According to r2SCAN with HSE06 band edges, a Zr atom occupying a Nd lattice site in PbFCl-type NdOCl has an E_ZPL (hole capture, initial charge 0) of 4.59 eV, a d_FC (hole capture, initial charge state 0) of 0.77 eV, an average vibrational quantum for hole capture by a center of charge 0 of 58 meV, a Huang–Rhys factor (lower bound) for hole capture in the 0 charge state of 13.1, a classical barrier ΔE_b for non-radiative hole capture in the 0 charge state of 4.76 eV and a peak photon energy emitted if hole capture by the 0 charge state is radiative of 3.82 eV.

At the r2SCAN with HSE06 band edges level, a vacant P site in filled skutterudite CeFe4P12 shows a no-phonon line energy for electron trapping by the defect in charge state +2 of 0.75 eV, a relaxation energy for electron capture in charge state +2 of 0.09 eV, a luminescence band maximum for radiative capture of an electron by the defect with charge +2 of 0.66 eV and a spectral width of the emission at T = 300 K (e⁻ capture, initial q = +2) of 0.16 eV.

At the r2SCAN with HSE06 band edges level, a Li atom occupying a Mg lattice site in monoclinic Mg2Ge3O8 in C2/m (remark: further charges may be stable) shows a no-phonon line energy for electron trapping by the defect in charge state 0 of 3.65 eV, a relaxation energy for electron capture in charge state 0 of 1.26 eV, an average phonon energy for electron capture in charge state 0 of 68 meV, a lower limit on the Huang–Rhys factor for electron capture by a center of charge 0 of 18.6, a classical NMP barrier (e⁻ capture, initial charge state 0) of 1.13 eV and a luminescence band maximum for radiative capture of an electron by the defect with charge 0 of 2.39 eV.

At the HSE level, the C interstitial in periclase (MgO) shows a no-phonon line energy for electron trapping by the defect in charge state +1 of 3.65 eV, a relaxation energy for electron capture in charge state +1 of 1.73 eV, a luminescence band maximum for radiative capture of an electron by the defect with charge +1 of 1.93 eV and a spectral width of the emission at T = 300 K (e⁻ capture, initial q = +1) of 1.07 eV.

According to r2SCAN with HSE06 band edges, a C atom occupying an O lattice site in monoclinic Te2O5 in P2_1 (Wyckoff site 2a, x = 0.03, y = 0.65, z = 0.1) (remark: further charges may be stable) has a no-phonon line energy for electron trapping by the defect in charge state +1 of 1.63 eV, a relaxation energy for electron capture in charge state +1 of 1.02 eV, an average phonon energy for electron capture in charge state +1 of 68 meV, a lower limit on the Huang–Rhys factor for electron capture by a center of charge +1 of 15.0 and a classical NMP barrier (e⁻ capture, initial charge state +1) of 0.09 eV.

According to DD-RSH-CAM, a Cu atom occupying a Zn lattice site in tetragonal ZnCN2 in I-42d (remark: further charges may be stable) has an E_ZPL (hole capture, initial charge -1) of 4.25 eV, a d_FC (hole capture, initial charge state -1) of 0.71 eV, an average vibrational quantum for hole capture by a center of charge -1 of 130 meV, a Huang–Rhys factor (lower bound) for hole capture in the -1 charge state of 5.5, a classical barrier ΔE_b for non-radiative hole capture in the -1 charge state of 4.42 eV and a peak photon energy emitted if hole capture by the -1 charge state is radiative of 3.54 eV.

According to r2SCAN+rVV10 with HSE06 band edges, an As atom occupying a Te lattice site in tetragonal In2TeSe4 in I4/m has an E_ZPL (hole capture, initial charge -1) of 1.49 eV, a d_FC (hole capture, initial charge state -1) of 0.17 eV, a peak photon energy emitted if hole capture by the -1 charge state is radiative of 1.32 eV and a full width at half maximum of the emission band at 300 K for hole capture at charge -1 of 0.22 eV.

According to r2SCAN+rVV10 with HSE06 band edges, a P atom occupying a S lattice site in rocksalt BaS in Fm-3m (remark: further charges may be stable) has an E_ZPL (hole capture, initial charge -1) of 1.69 eV, a d_FC (hole capture, initial charge state -1) of 0.47 eV, an average vibrational quantum for hole capture by a center of charge -1 of 21 meV, a Huang–Rhys factor (lower bound) for hole capture in the -1 charge state of 22.3, a classical barrier ΔE_b for non-radiative hole capture in the -1 charge state of 0.79 eV and a peak photon energy emitted if hole capture by the -1 charge state is radiative of 1.22 eV.

According to HSE, S vacancy in 2H-MoS2 in P63/mmc has an E_ZPL (hole capture, initial charge -1) of 0.86 eV, a d_FC (hole capture, initial charge state -1) of 0.10 eV, an average vibrational quantum for hole capture by a center of charge -1 of 28 meV, a Huang–Rhys factor (lower bound) for hole capture in the -1 charge state of 3.4, a classical barrier ΔE_b for non-radiative hole capture in the -1 charge state of 1.50 eV and a peak photon energy emitted if hole capture by the -1 charge state is radiative of 0.76 eV.

According to r2SCAN+rVV10 with HSE06 band edges, a N atom occupying an O lattice site in orthorhombic ScOCl in Pmmn has a no-phonon line energy for electron trapping by the defect in charge state 0 of 4.22 eV, a relaxation energy for electron capture in charge state 0 of 1.07 eV, an average phonon energy for electron capture in charge state 0 of 53 meV, a lower limit on the Huang–Rhys factor for electron capture by a center of charge 0 of 20.0 and a luminescence band maximum for radiative capture of an electron by the defect with charge 0 of 3.16 eV.

At the r2SCAN with HSE06 band edges level, the H interstitial in monoclinic LuNbO4 in P2/c shows an E_ZPL (hole capture, initial charge -1) of 3.76 eV, a d_FC (hole capture, initial charge state -1) of 2.48 eV, a peak photon energy emitted if hole capture by the -1 charge state is radiative of 1.28 eV and a full width at half maximum of the emission band at 300 K for hole capture at charge -1 of 0.93 eV.

At the r2SCAN+rVV10 with HSE06 band edges level, S vacancy in orthorhombic GeS in Pnma (remark: further charges may be stable) shows an E_ZPL (hole capture, initial charge -1) of 0.99 eV, a d_FC (hole capture, initial charge state -1) of 0.46 eV, an average vibrational quantum for hole capture by a center of charge -1 of 14 meV, a Huang–Rhys factor (lower bound) for hole capture in the -1 charge state of 32.4, a classical barrier ΔE_b for non-radiative hole capture in the -1 charge state of 0.15 eV and a peak photon energy emitted if hole capture by the -1 charge state is radiative of 0.53 eV.

At the r2SCAN with HSE06 band edges level, the Cu interstitial in CaCl2-type PtO2 shows an E_ZPL (hole capture, initial charge +1) of 1.05 eV, a d_FC (hole capture, initial charge state +1) of 0.10 eV, an average vibrational quantum for hole capture by a center of charge +1 of 49 meV and a peak photon energy emitted if hole capture by the +1 charge state is radiative of 0.95 eV.

According to r2SCAN with HSE06 band edges, a N atom occupying an O lattice site in sillenite-type Bi12SiO20 (8c site (0.2, 0.2, 0.2)) (remark: further charges may be stable) has a no-phonon line energy for electron trapping by the defect in charge state 0 of 2.63 eV, a relaxation energy for electron capture in charge state 0 of 0.98 eV, an average phonon energy for electron capture in charge state 0 of 33 meV, a lower limit on the Huang–Rhys factor for electron capture by a center of charge 0 of 29.7, a classical NMP barrier (e⁻ capture, initial charge state 0) of 0.69 eV and a luminescence band maximum for radiative capture of an electron by the defect with charge 0 of 1.65 eV.

According to r2SCAN+rVV10 with HSE06 band edges, an O interstitial in tetragonal VO(PO4) in P4/n (remark: further charges may be stable) has a no-phonon line energy for electron trapping by the defect in charge state +2 of 1.67 eV, a relaxation energy for electron capture in charge state +2 of 0.24 eV, an average phonon energy for electron capture in charge state +2 of 119 meV, a classical NMP barrier (e⁻ capture, initial charge state +2) of 2.12 eV, a luminescence band maximum for radiative capture of an electron by the defect with charge +2 of 1.43 eV and a spectral width of the emission at T = 300 K (e⁻ capture, initial q = +2) of 0.40 eV.

At the HSE level, N on Te's site in 2H-MoTe2 in P63/mmc shows a no-phonon line energy for electron trapping by the defect in charge state 0 of 0.65 eV, a relaxation energy for electron capture in charge state 0 of 0.04 eV, a luminescence band maximum for radiative capture of an electron by the defect with charge 0 of 0.61 eV and a spectral width of the emission at T = 300 K (e⁻ capture, initial q = 0) of 0.11 eV.

According to r2SCAN with HSE06 band edges, the Cu interstitial in beta-WO3 in Pbcn (remark: further charges may be stable) has a no-phonon line energy for electron trapping by the defect in charge state +3 of 2.12 eV.

At the r2SCAN+rVV10 with HSE06 band edges level, a Se interstitial in tetragonal Al2TeSe2 in I4_1md shows a no-phonon line energy for electron trapping by the defect in charge state -1 of 0.69 eV, a relaxation energy for electron capture in charge state -1 of 0.47 eV, an average phonon energy for electron capture in charge state -1 of 23 meV, a lower limit on the Huang–Rhys factor for electron capture by a center of charge -1 of 20.0 and a classical NMP barrier (e⁻ capture, initial charge state -1) of 0.03 eV.

At the r2SCAN with HSE06 band edges level, a vacant O site in CaGeO3 perovskite in Pnma (Wyckoff 8d, x = 0.21, y = 0.54, z = 0.71) shows an E_ZPL (hole capture, initial charge +1) of 3.06 eV, a d_FC (hole capture, initial charge state +1) of 1.13 eV, an average vibrational quantum for hole capture by a center of charge +1 of 58 meV, a Huang–Rhys factor (lower bound) for hole capture in the +1 charge state of 19.5, a classical barrier ΔE_b for non-radiative hole capture in the +1 charge state of 0.83 eV and a peak photon energy emitted if hole capture by the +1 charge state is radiative of 1.93 eV.

At the r2SCAN with HSE06 band edges level, interstitial Se in Be4Te3Se in P-4m2 (remark: further charges may be stable) shows an E_ZPL (hole capture, initial charge -2) of 2.36 eV, a d_FC (hole capture, initial charge state -2) of 0.97 eV, a peak photon energy emitted if hole capture by the -2 charge state is radiative of 1.38 eV and a full width at half maximum of the emission band at 300 K for hole capture at charge -2 of 0.55 eV.

At the r2SCAN with HSE06 band edges level, a vacant Y site in rhombohedral Y3IrO6 in R-3 (remark: further charges may be stable) shows a no-phonon line energy for electron trapping by the defect in charge state -2 of 2.10 eV, a relaxation energy for electron capture in charge state -2 of 0.52 eV, an average phonon energy for electron capture in charge state -2 of 73 meV, a lower limit on the Huang–Rhys factor for electron capture by a center of charge -2 of 7.2, a classical NMP barrier (e⁻ capture, initial charge state -2) of 1.18 eV and a luminescence band maximum for radiative capture of an electron by the defect with charge -2 of 1.58 eV.

According to r2SCAN+rVV10 with HSE06 band edges, a F atom occupying a Se lattice site in orthorhombic CsTbZnSe3 in Cmcm (8f lattice site located at 0, 0.38, 0.56) has an E_ZPL (hole capture, initial charge -1) of 1.92 eV, a d_FC (hole capture, initial charge state -1) of 0.84 eV, an average vibrational quantum for hole capture by a center of charge -1 of 21 meV, a Huang–Rhys factor (lower bound) for hole capture in the -1 charge state of 40.5, a classical barrier ΔE_b for non-radiative hole capture in the -1 charge state of 0.35 eV and a peak photon energy emitted if hole capture by the -1 charge state is radiative of 1.08 eV.

At the r2SCAN with HSE06 band edges level, a Nb atom occupying a Mo lattice site in double perovskite Sr2MgMoO6 in I4/m shows a no-phonon line energy for electron trapping by the defect in charge state 0 of 2.62 eV, a relaxation energy for electron capture in charge state 0 of 1.05 eV, an average phonon energy for electron capture in charge state 0 of 50 meV, a lower limit on the Huang–Rhys factor for electron capture by a center of charge 0 of 21.0, a classical NMP barrier (e⁻ capture, initial charge state 0) of 0.58 eV and a luminescence band maximum for radiative capture of an electron by the defect with charge 0 of 1.57 eV.

According to r2SCAN with HSE06 band edges, a Cl atom occupying an O lattice site in parawollastonite (CaSiO3) in P2_1/c (4e site (0.24, 0.63, 0.01)) has an E_ZPL (hole capture, initial charge -1) of 4.84 eV, a d_FC (hole capture, initial charge state -1) of 1.70 eV, a peak photon energy emitted if hole capture by the -1 charge state is radiative of 3.13 eV and a full width at half maximum of the emission band at 300 K for hole capture at charge -1 of 0.84 eV.

According to r2SCAN with HSE06 band edges, Zn vacancy in Ag2ZnSiS4 in Pc (remark: further charges may be stable) has a no-phonon line energy for electron trapping by the defect in charge state 0 of 2.01 eV, a relaxation energy for electron capture in charge state 0 of 2.22 eV, an average phonon energy for electron capture in charge state 0 of 30 meV and a classical NMP barrier (e⁻ capture, initial charge state 0) of 0.00 eV.

According to r2SCAN with HSE06 band edges, interstitial S in Mg2GeS4 in Pnma has a no-phonon line energy for electron trapping by the defect in charge state +1 of 2.70 eV, a relaxation energy for electron capture in charge state +1 of 0.59 eV, an average phonon energy for electron capture in charge state +1 of 33 meV, a lower limit on the Huang–Rhys factor for electron capture by a center of charge +1 of 17.8, a classical NMP barrier (e⁻ capture, initial charge state +1) of 1.87 eV and a luminescence band maximum for radiative capture of an electron by the defect with charge +1 of 2.10 eV.

According to r2SCAN with HSE06 band edges, Ta on the Mg site in orthorhombic MgTa2O6 in Pbcn (remark: further charges may be stable) has an E_ZPL (hole capture, initial charge +2) of 4.23 eV, a d_FC (hole capture, initial charge state +2) of 0.63 eV, an average vibrational quantum for hole capture by a center of charge +2 of 92 meV, a Huang–Rhys factor (lower bound) for hole capture in the +2 charge state of 6.9, a classical barrier ΔE_b for non-radiative hole capture in the +2 charge state of 5.17 eV and a peak photon energy emitted if hole capture by the +2 charge state is radiative of 3.61 eV.

At the r2SCAN with HSE06 band edges level, a Fe atom occupying a Cu lattice site in monoclinic Cu2CdGeSeS3 in Cm (remark: further charges may be stable) shows an E_ZPL (hole capture, initial charge 0) of 1.10 eV, a d_FC (hole capture, initial charge state 0) of 0.10 eV, a peak photon energy emitted if hole capture by the 0 charge state is radiative of 1.00 eV and a full width at half maximum of the emission band at 300 K for hole capture at charge 0 of 0.17 eV.

At the DD-RSH-CAM level, a Ni atom occupying a Mo lattice site in MoO3-II (remark: further charges may be stable) shows a no-phonon line energy for electron trapping by the defect in charge state 0 of 2.43 eV, a relaxation energy for electron capture in charge state 0 of 1.70 eV, an average phonon energy for electron capture in charge state 0 of 121 meV and a classical NMP barrier (e⁻ capture, initial charge state 0) of 0.08 eV.

At the r2SCAN with HSE06 band edges level, a K atom occupying a Ba lattice site in monoclinic BaY4Si5O17 in P2_1/m (remark: further charges may be stable) shows a no-phonon line energy for electron trapping by the defect in charge state 0 of 5.06 eV, a relaxation energy for electron capture in charge state 0 of 1.43 eV, an average phonon energy for electron capture in charge state 0 of 72 meV, a lower limit on the Huang–Rhys factor for electron capture by a center of charge 0 of 19.7, a classical NMP barrier (e⁻ capture, initial charge state 0) of 2.32 eV and a luminescence band maximum for radiative capture of an electron by the defect with charge 0 of 3.64 eV.

According to r2SCAN with HSE06 band edges, a vacant Si site in orthorhombic Bi2SiO5 in Cmc2_1 has a no-phonon line energy for electron trapping by the defect in charge state 0 of 2.13 eV, a relaxation energy for electron capture in charge state 0 of 1.14 eV, an average phonon energy for electron capture in charge state 0 of 99 meV, a classical NMP barrier (e⁻ capture, initial charge state 0) of 0.22 eV, a luminescence band maximum for radiative capture of an electron by the defect with charge 0 of 0.99 eV and a spectral width of the emission at T = 300 K (e⁻ capture, initial q = 0) of 0.81 eV.

At the r2SCAN with HSE06 band edges level, a Mn atom occupying a Zn lattice site in triclinic AgZn3InS5 in P1 (Wyckoff site 1a, x = 0.5, y = 0.94, z = 0.79) shows a no-phonon line energy for electron trapping by the defect in charge state +1 of 2.06 eV, a relaxation energy for electron capture in charge state +1 of 0.17 eV, an average phonon energy for electron capture in charge state +1 of 34 meV and a luminescence band maximum for radiative capture of an electron by the defect with charge +1 of 1.88 eV.